Calculated properties

Fe$_{3}$Ge (space group Fm-3m, no. 225), germanium 3d core state, reference: germanium, in space group 227; r²SCAN; binding energy with respect to E$_{F}$ 28.96 eV; XPS binding energy shift -0.40 eV; initial-state CLS -0.05 eV; screening contribution to the core-level shift -0.35 eV
Sr3Zn3Bi (space group P63/m); r²SCAN; strontium 4d density of states at the Fermi energy per eV per strontium atom 0.49; zinc 3d density of states at the Fermi energy per eV per zinc atom 0.006; bismuth 6s density of states at the Fermi energy per eV per bismuth atom 0.015; bismuth 6p density of states at the Fermi energy per eV per bismuth atom 0.076
ScTiMo$_{2}$C$_{3}$ (space group Cm, no. 8); r²SCAN; absorptive part of the interband relative permittivity at 0.5 eV 58; absorptive part of the interband relative permittivity at 0.75 eV 43; absorptive part of the interband relative permittivity at 1 eV 34; absorptive part of the interband relative permittivity at 1.25 eV 31; absorptive part of the interband relative permittivity at 1.5 eV 24; absorptive part of the interband relative permittivity at 2 eV 19
Co$_{3}$RhIr$_{12}$ (space group P4/mmm, no. 123); r²SCAN; second-order elastic constant C$_{11}$ 527 GPa; second-order elastic constant C$_{12}$ 229 GPa; second-order elastic constant C$_{13}$ 228 GPa; second-order elastic constant C$_{33}$ 523 GPa; second-order elastic constant C$_{44}$ 236 GPa; second-order elastic constant C$_{66}$ 239 GPa